Cs3RbLi2P2 (Pm), -1.5% uniaxial strain along [100] by DFT (r2SCAN) → maximum distance from Cs to its first-shell neighbors 4.598 Å, average strain perpendicular to the loading direction 0.594 %
InCaBaN (Cmcm) by hybrid DFT (HSE06) → theoretical fundamental gap including spin–orbit effects 0.00 eV